Task: estimate the r2SCAN+U result for CaBiPuO$_{6}$ (calcium bismuth plutonium oxide) [P-31c].
Answer: absolute value of the nuclear quadrupole coupling constant of bismuth 58.0 MHz, highest-frequency Bi NQR line 9.67 MHz, EFG V$_{zz}$ (O) -4.50 ×10²¹ V/m², η of the EFG at O 0.95, absolute value of the nuclear quadrupole coupling constant of oxygen 2.79 MHz and highest-frequency O NQR line 0.744 MHz